Calculated properties

We ran r2SCAN+U on SnV2O6 (space group P-31m, #162) (remark: without LO-TO splitting) and found that its highest Γ-point phonon frequency is 739 cm⁻¹.

When Y2CuGa (space group P21/m, #11) is calculated with r²SCAN, the bulk modulus B_0 is 68 GPa.